Crystal; Space group; Functional; Result
WTi3C4; I4/mmm; PET-MAD-S 1.6 (machine-learned potential); formation enthalpy -0.84 eV atom⁻¹
Na2OsO5; Cc; r2SCAN; "b-axis hole effective mass 6.7 m_e; effective mass of holes at 4° to the c-axis 9.5 m_e"